DFT results

Calculations on tetragonal AlIn2Sc (I-4m2, No. 119) with SevenNet-0 (machine-learned potential) yield a unit cell volume of 173.1 Å³ and a number of formula units Z of 2.
Calculations on triclinic Li4SSe3Sn2Te2 (P1, No. 1) with r2SCAN meta-GGA yield a unit cell volume of 328.2 Å³ and a number of formula units Z of 1.
With r²SCAN+rVV10, we obtain for monoclinic BaHgTe2 (C2/m, No. 12) a unit cell volume of 314.9 Å³ and a number of formula units Z of 2.
With r2SCAN meta-GGA, we obtain for tetragonal B2Cu2GaRh5 (P4/mbm, No. 127) a unit cell volume of 242.6 Å³ and a number of formula units Z of 2.
Calculations on monoclinic BaMn6O12 (C2/m, No. 12) with r²SCAN+U yield a unit cell volume of 846.6 Å³ and a number of atoms in the cell of 76.
With r2SCAN meta-GGA, we obtain for CaRu2As2 (I4/mmm) a unit cell volume (10 atoms) of 180.8 Å³.
Calculations on orthorhombic O4SiSn (Cmmm, No. 65) with DFT (PBEsol) yield a unit cell volume of 119.4 Å³ and a number of atoms in the cell of 12.
Calculations on triclinic N4O8Zr7 (P-1, No. 2) with DFT (PBE) yield a unit cell volume (19 atoms) of 237.5 Å³ and a volume per atom of 12.50 Å³.
Calculations on Co2Ni2GeSi (P4mm) with r2SCAN meta-GGA (remark: doubtful) yield a unit cell volume of 69.36 Å³, a number of formula units Z of 1 and a volume per atom of 11.56 Å³.
Calculations on CdZn5S6 (Cm) with PET-OMat-S (machine-learned potential) yield a unit cell volume (24 atoms) of 507.2 Å³.
With MACE-MPA-0 (machine-learned potential), we obtain for Pb3Si5 (R3m) a unit cell volume (hexagonal axes, Z = 3) of 667.4 Å³.
Calculations on hexagonal C11Si (P-6m2, No. 187) with rev-vdW-DF2 yield a unit cell volume (Z = 1) of 119.9 Å³.